Compound & Space group & Functional & Result \\
\hline
Ca2AlNbO6 & P21/c & HSEsol & cell volume 215.6 Å³; number of atoms in the cell 20 \\
orthorhombic Nb14WGe & Cmmm, orthorhombic & r2SCAN meta-GGA & cell volume (32 atoms) 564.8 Å³ \\